Computed values

When Ga6As5Sb (space group P3m1) is calculated with PBEsol, the shear modulus (Hill average) is 38.52 GPa, the Young's modulus (Hill average) is 96.47 GPa, the elastic constant C11 is 121.3 GPa, the elastic constant C12 is 41.08 GPa, the elastic constant C13 is 31.50 GPa and the elastic constant C33 is 132.9 GPa.
When Ag2CdTiSSe3 (space group Amm2) is calculated with MACE-MPA-0 (machine-learned potential), the shear modulus (Hill average) is 9.16 GPa, the Young's modulus (Hill average) is 25.23 GPa, the Poisson's ratio (Hill average) is 0.378, the longitudinal speed of sound in a polycrystal is 3.065 km/s, the transverse speed of sound in a polycrystal is 1.359 km/s and the elastic Debye temperature is 152.2 K.